Computed values

compound  symmetry  functional  result
MnSnO4  P21212  r2SCAN+U  net magnetic moment 0.00 μB per formula unit
Cr3O2  Cccm  r2SCAN meta-GGA  total spin moment per formula unit 0.00 μB